We ran r2SCAN + spin-orbit coupling on MnGa (C2/m) and found that its magnetocrystalline anisotropy constant is 0.25 MJ/m³ and its magneto-crystalline anisotropy energy E_MCA is 0.044 meV per magnetic atom. As measured, MnGa (L1_0, P4/mmm) has a magnetic anisotropy constant of 2.17 MJ/m³ (perpendicular anisotropy, highest reported value). We ran r2SCAN + spin-orbit coupling on RhNiCo6 (P-6m2) and found that its magnetocrystalline anisotropy constant is 0.41 MJ/m³, its magneto-crystalline anisotropy energy E_MCA is 0.033 meV per magnetic atom, its magnetic anisotropy field H_K is 0.64 T, its magnetic hardness parameter √(K/(μ₀M_s²)) is 0.44, its theoretical (BH)_max is 506 kJ/m³ and its spin magnetisation is 1.63 T. When Cr2NaK3Cl9 (P-3m1) is calculated with r2SCAN + spin-orbit coupling, the magnetocrystalline anisotropy constant is 0.13 MJ/m³, the magneto-crystalline anisotropy energy E_MCA is 0.15 meV per magnetic atom, the magnetic anisotropy field H_K is 1.5 T, the magnetic hardness parameter √(K/(μ₀M_s²)) is 1.81, the theoretical (BH)_max is 10 kJ/m³ and the spin magnetisation is 0.22 T. We ran r2SCAN + spin-orbit coupling on CoMn2Hf3 (Pmmm) and found that its magnetocrystalline anisotropy constant is 2.59 MJ/m³, its magneto-crystalline anisotropy energy E_MCA is 0.78 meV per magnetic atom, its magnetic anisotropy field H_K is 26 T, its magnetic hardness parameter √(K/(μ₀M_s²)) is 7.30, its theoretical (BH)_max is 12 kJ/m³ and its spin magnetisation is 0.25 T.